When VO2 (vanadium(IV) oxide) (space group Cmcm) is calculated with r²SCAN (remark: doubtful: the run may have ended in a false, metastable or unconverged electronic or spin state), the unit cell volume is 283.1 Å³ and the number of formula units Z is 8.